Cd12Ge17B8O58 in P-4; PBE0; unit cell volume (95 atoms): 1057 Å³
Al4Ba2Si3As in P-4m2; PET-MAD-S 1.6 (machine-learned potential); unit cell volume: 220.8 Å³; number of atoms in the cell: 10; volume per atom: 22.08 Å³
Zn2STe in I-42d; PET-MAD-S 1.6 (machine-learned potential); unit cell volume: 378.9 Å³; number of formula units Z: 4; volume per atom: 23.68 Å³
Ru2MoMn3 in P4/mmm; PET-OMat-S (machine-learned potential); unit cell volume (Z = 1): 81.62 Å³
Mn3PtB2 in Fmm2; r2SCAN; unit cell volume: 260.5 Å³; number of atoms in the cell: 24
Be2KBO3F2 in R-3c; PBEsol; unit cell volume (hexagonal axes): 639.7 Å³; number of formula units Z: 6
NaCl-type lanthanum monosulphide; rSCAN; unit cell volume: 203.7 Å³; number of atoms in the cell: 8
C2H4FNO in P-1; LDA; unit cell volume: 137.9 Å³; number of atoms in the cell: 18; volume per atom: 7.658 Å³
GaAlScN3 in Cm; SevenNet-l3i5 (machine-learned potential); unit cell volume: 295.4 Å³; number of atoms in the cell: 24
Ni6CSi2 in P-62m; PET-OMat-S (machine-learned potential); unit cell volume: 91.37 Å³; number of formula units Z: 1
Mn2Nd2BaO7 in I4/mmm; r²SCAN+U; unit cell volume: 313.9 Å³; number of formula units Z: 2; volume per atom: 13.08 Å³
Sn3Mg8Ge in Pm-3m; r2SCAN; unit cell volume: 296.2 Å³; number of formula units Z: 1